Within DFT-r2SCAN, SrAuAl3 [I4mm, #107] is found to have a ⟨V_Bader⟩(Sr) of 18.8 Å3, a ⟨V_Bader⟩(Au) of 36.7 Å3 and a ⟨V_Bader⟩(Al) of 17.2 Å3. Within DFT-r2SCAN, Ba2AgAu3Ge4 [P-4m2, #115] is found to have a ⟨V_Bader⟩(Ba) of 25.3 Å3, a ⟨V_Bader⟩(Ag) of 20.9 Å3, a ⟨V_Bader⟩(Au) of 25.5 Å3 and a ⟨V_Bader⟩(Ge) of 20.0 Å3. CsRbInBr3 [Cmmm, #65] was studied in r²SCAN+rVV10, where its ⟨V_Bader⟩(Cs) equals 37.9 Å3, its ⟨V_Bader⟩(Rb) equals 28.9 Å3, its ⟨V_Bader⟩(In) equals 31.3 Å3 and its ⟨V_Bader⟩(Br) equals 41.5 Å3. MnCo2 [Cmcm, #63] was studied in DFT-r2SCAN, where its ⟨V_Bader⟩(Mn) equals 10.9 Å3 and its ⟨V_Bader⟩(Co) equals 12.1 Å3.